Calculated properties

When Mg4ZnO5 (Cmcm) is calculated with r²SCAN, the magnetic moment is 0.00 μB/formula unit.
We ran r²SCAN on B$_{2}$BiLuO$_{6}$ (P$\bar{1}$) and found that its magnetic moment is 0.00 μB/formula unit.